Computed values

| Crystal | Symmetry | Method | Result |
|---|---|---|---|
| Sr₈TlIn₂ | No. 12 | r²SCAN | absolute local spin moment on Tl including SOC 0.15 Bohr magnetons; net spin magnetic moment including spin–orbit interaction 0.97 μB per formula unit |
| Pa₆PS₅ | No. 12 | r²SCAN | absolute local spin moment on Pa including SOC 0.00 Bohr magnetons; net spin magnetic moment including spin–orbit interaction 0.00 μB per formula unit |
| RbTl2VBr6 | R-3 | r²SCAN+U+rVV10 | absolute local spin moment on V including SOC 1.85 Bohr magnetons; net spin magnetic moment including spin–orbit interaction 2.00 μB per formula unit |
| K₂U(PO₄)₂ | No. 147 | r²SCAN+U | absolute local spin moment on U including SOC 1.61 Bohr magnetons; net spin magnetic moment including spin–orbit interaction 1.90 μB per formula unit |